First-principles data

At the r2SCAN+D3(BJ) level, GeAsSe (Pnna) shows a unit cell volume of 616.3 Å³, a number of formula units Z of 8 and a volume per atom of 25.68 Å³.